According to PBEsol, BSbO₄ (P6₄22) has a unit cell volume of 262.5 Å³ and a number of atoms in the cell of 18.